First-principles data

With DFT-r2SCAN, we obtain for the O-terminated diamond(111)/Ni3Si interface an interfacial energy of -1.33 J/m^2. With DFT-r2SCAN, we obtain for intermetallic CoIr (P-6m2, hexagonal) a site magnetic moment (max.) of 2.16 μ_B, a magnetisation μ0M of 1.17 T, an absolute DOS spin polarization at EF of 43 % and an energy by which FM order is favored over the best competing order of 47 meV per magnetic atom.